First-principles data

r2SCAN with the gap of HSE06, with independent particles gives Ba2Bi6O8Se3 in P-4m2 (gap: HSE06, wavelength: 248, period: 100, width: 30, height: 150) a film n at 248 nm of 2.24 and an extinction coefficient κ of the film at a wavelength of 248 nm of 1.75.